Calculated properties

1. BaFeRhP2 (I-4m2): MACE-MPA-0 (machine-learned potential) cell volume V 192.9 Å³, number of formula units Z 2
2. Cs3ScI6 (Fm-3m): r²SCAN+rVV10 cell volume V (40 atoms) 2078 Å³
3. Rh2Co12NiPt (I4/mmm): DFT (PBEsol) cell volume V 358.0 Å³, number of formula units Z 2
4. La4AsSe7 (P-4m2): HISS cell volume V (Z = 1) 305.3 Å³, volume per atom 25.44 Å³
5. HfNbN2 (P-6m2): SevenNet-0 (machine-learned potential) cell volume V 45.87 Å³, number of formula units Z 1, volume per atom 11.47 Å³
6. Sr6Ca6SnSi5 (P-6): DFT (PBEsol) cell volume V 542.0 Å³, number of atoms in the cell 18
7. Ca3Pd6Bi5 (Pmmn): r2SCAN meta-GGA cell volume V 648.2 Å³, number of atoms in the cell 28
8. wurtzite BP (P63mc): SevenNet-l3i5 (machine-learned potential) cell volume V 47.00 Å³, number of atoms in the cell 4
9. SmRh4Sn6 (I-42m): r2SCAN meta-GGA cell volume V (Z = 2) 467.9 Å³
10. K3AsF6 (P21/c): r2SCAN meta-GGA cell volume V 349.2 Å³, number of atoms in the cell 20, volume per atom 17.46 Å³
11. Cs2HgCoCl6 (I4/mmm): r²SCAN+rVV10 cell volume V (20 atoms) 541.8 Å³
12. chalcopyrite CuGaSe2 (I-42d): PET-OMat-S (machine-learned potential) cell volume V 361.9 Å³, number of atoms in the cell 16